crystal & space group & case & theory & vibrational entropy at 800 K from SCPH with an r2SCAN-corrected machine-learning potential [J/(mol K)] & temperature above which the structure is dynamically stable by SCPH with a machine-learning potential corrected to r2SCAN [K] & σ^A (800 K, SCPH, r2SCAN-corrected MLIP, no zero-point motion) \\
\hline
Cs1 F4 Gd1 & Pnma, no. 62 & temperature: 800 & self-consistent phonons (a learned potential corrected by r2SCAN, on DFT's structure as the potential relaxed it when warm) & 321.0 & 0.0 & 0.44 \\